Simulation summary

intermetallic SrMgAg4In2 (space group #166) was studied in r²SCAN, where its volume equals 22.3 Å³ per atom.